Simulation summary

[DFT-r2SCAN] Nb3WMo8 (Immm): N(EF) = 0.50 per eV per atom
[DFT-r2SCAN] LiBaAgAs2 (I-4m2): N(EF) = 0.11 per eV per atom
[DFT-r2SCAN] Ni3Rh2 (#139): N(EF) = 0.91 per eV per atom
[DFT-r2SCAN] EuGePt (#198): N(EF) = 0.46 per eV per atom
[DFT-r2SCAN] Al4Ga3V2 (#12): N(EF) = 0.36 per eV per atom
[DFT-r2SCAN] InSe2Ta (#187): N(EF) = 0.36 per eV per atom
[DFT-r2SCAN] Ag4Au2In3 (P-1): N(EF) = 0.26 per eV per atom
[DFT-r2SCAN] CuPtY (#187): N(EF) = 0.57 per eV per atom